First-principles data

tetragonal CaPdGaGe$_{2}$ [I4mm] by r2SCAN meta-GGA => unscreened free-electron (Drude) plasma energy 4.73 eV, minimum principal-axis bare plasma energy ħω_p,min 4.54 eV, lowest plasmon frequency 14.48 eV, plasmonic figure of merit −ε′/ε″ at 633 nm 1.1, fraction of incident sunlight absorbed by an opaque specimen 32 %, visible light transmittance of a 10 nm film 40 %
Zr6Zn23As [Fm-3m] by r2SCAN meta-GGA => Im ε$_{inter}$ at ħω = 3 eV 19, Im ε$_{inter}$ at ħω = 5 eV 11
Heusler Pd$_{2}$HfIn by r2SCAN meta-GGA => formation energy per atom -0.73 eV/atom
CaZnSiO4·H2O [Cc], at 300 K by r2SCAN meta-GGA => κ$_{lat}$ 4.4 W m-1 K-1, isotopically pure κ$_{ph}$ 4.5 W m-1 K-1, lattice thermal conductivity at a crystallite size of 100 nm 3.1 W m-1 K-1, phonon thermal diffusivity 1.8 mm²/s, volumetric heat capacity at constant volume 2.40 MJ/(m³ K), heat-capacity-weighted anharmonic linewidth (% of frequency) 2.2
Ta3NbMo4 [P4/mmm], V substituting for Nb, 1 in 4 by r²SCAN+SOC (remark: doubtful: it includes the strain energy of another functional's geometry) => substitutional energy 0.28 eV
monoclinic Li$_{2}$In$_{2}$GeSe$_{6}$ [Cc] by r²SCAN+rVV10 => m$_{e}$* at 5° from the (100) plane normal 0.33 m₀, electron mass transverse to that direction 0.36 m₀
monoclinic MgV$_{2}$O$_{6}$ (magnesium metavanadate) [C2/m], -2.4% biaxial strain in the (010) plane, other dimensions held by r²SCANh => computed smallest direct gap 4.052 eV
half-Heusler TiPtGe [F-43m], Mo substituting for Ge, 1 in 8 by optB88-vdW => substitutional energy 4.03 eV
rhombohedral Zn$_{2}$Fe$_{3}$CrO$_{8}$ [R-3m], gap: G0W0, wavelength: 365, period: 100, width: 30, height: 150 by Meep, on r²SCAN+U with the gap of VASP's G0W0 from r²SCAN => extinction ratio of the wire grid at 365 nm 3.6 dB, pass-axis transmittance of the wire grid at 365 nm 88 %
orthorhombic Dy$_{3}$ReO$_{7}$ [C222$_{1}$] by r2SCAN meta-GGA => Dy rms displacement from equilibrium along a, ⟨u_a²⟩^(1/2), at 298 K 0.070 Å, rms displacement of Dy along the b axis at 298 K 0.067 Å, root mean square atomic displacement (Dy, ∥ c, 298 K) 0.063 Å, Re rms displacement from equilibrium along a, ⟨u_a²⟩^(1/2), at 298 K 0.060 Å, rms displacement of Re along the b axis at 298 K 0.053 Å, root mean square atomic displacement (Re, ∥ c, 298 K) 0.049 Å
tetragonal Ag$_{4}$Au$_{4}$Al [I4/mmm] by r2SCAN meta-GGA => shear modulus 22.2 GPa, Young modulus 63.0 GPa, Poisson's coefficient ν 0.42, D$_{calc}$ 13.5 g/cm^3, bulk modulus under hydrostatic loading 127 GPa, universal anisotropy index A^U 7.8
tetragonal PaPdP$_{2}$ [I4/mmm] by r2SCAN meta-GGA => formation energy per atom -1.04 eV/atom
orthorhombic Pb$_{3}$SnHg$_{2}$Te$_{6}$ [Cmmm] by BLYP (remark: doubtful: it includes the strain energy of another functional's geometry) => formation energy per atom -0.16 eV/atom
rhombohedral Ba$_{2}$SbI [R-3m] by r²SCAN+rVV10 => number of 5p electrons per barium atom in filled states 6.0, occupied Ba 5p band centre relative to the VBM -13.24 eV, number of 5s electrons per antimony atom in filled states 1.8, occupied Sb 5s band centre relative to the VBM -7.23 eV, number of 5p electrons per antimony atom in filled states 5.0, occupied Sb 5p band centre relative to the VBM -0.40 eV
hexagonal CeIr$_{3}$B$_{2}$ [P6/mmm] by r2SCAN meta-GGA => asymmetry parameter of the electric field gradient at B 0.00
orthorhombic PdSe$_{2}$ (palladium diselenide) [Pbca] by DFT (PBEsol) => largest Pd–ligand distance in the first coordination shell 2.576 Å
(0001) trigonal GeAsTe$_{3}$ surface [P-31m], top layer 3 Te, then Ge by r²SCAN+rVV10 => surface energy γ 0.15 J/m²
triclinic MgNi$_{2}$O$_{4}$ [P-1] by HSE06 hybrid DFT => computed electronic band gap 2.03 eV
(0001) hexagonal MgAg$_{3}$ surface [P6$_{3}$/mmc], 7.1 Å film by HSE06 hybrid DFT => computed electronic band gap 0.00 eV
rhombohedral GdAu$_{3}$Al$_{7}$ [R-3c] by r2SCAN meta-GGA => shear modulus 70.4 GPa, Young modulus 175 GPa, Poisson's coefficient ν 0.24, D$_{calc}$ 7.88 g/cm^3, bulk modulus under hydrostatic loading 112 GPa, universal anisotropy index A^U 0.23
Mg11Cu4In9 [Cmmm] by r2SCAN meta-GGA => average energy of a set of vacancies 0.24 eV
orthorhombic Ba$_{2}$Au$_{5}$Bi$_{3}$ [Ibam] by r²SCAN+rVV10 => DOS at E$_{F}$ with SOC 0.32 per eV per atom
AuAlS2 [I-42d] by HSE06 hybrid DFT => lowest zone-center optical phonon frequency (negative if imaginary) -35.68 cm⁻¹
alpha-manganese arsenide by SCAN => unit-cell parameter a 3.736 Å, lattice parameter c 5.634 Å; vs measured: a = 3.716, c = 5.704 Å (hexagonal)
K3Zn2F8 [R-3m] by HSE06 hybrid DFT => computed bandgap E$_{g}$ for a single spin orientation 7.86 eV
tetragonal ordered Sn$_{0.5}$Ge$_{0.5}$O$_{2}$ [I-4] by r2SCAN meta-GGA => net magnetization 0.00 μB/atom
NaTbSe2 [R-3m] by r²SCAN+rVV10 => number of 5d electrons per terbium atom in filled states 1.8, number of 4p electrons per selenium atom in filled states 4.9, occupied Se 4p band centre relative to the VBM -1.68 eV
trigonal CaAg$_{8}$Bi$_{3}$ [P3m1] by r2SCAN meta-GGA => formation energy per atom -0.07 eV/atom
monoclinic Ga$_{2}$Se$_{5}$ [C2/m] by rev-vdW-DF2 => D$_{calc}$ 5.08 g/cm^3, energy relative to competing phases 20 meV per atom
cubic Rb$_{2}$HgPdF$_{6}$ [Fm-3m] by r2SCAN meta-GGA => number of 2p electrons per fluorine atom in filled states 5.7, occupied F 2p band centre relative to the VBM -4.14 eV
Cr2Fe5 [I4/mmm] by r2SCAN meta-GGA => zz component of the Cr electric-field-gradient tensor in its principal axis system 0.03 ×10²¹ V/m²
monoclinic La$_{2}$NiGeO$_{6}$ [C2/m] by r²SCAN+U => nearest-neighbour bond length d(Ge–O) 1.89 Å, nearest-neighbour bond length d(Ni–O) 2.05 Å, nearest-neighbour bond length d(La–O) 2.40 Å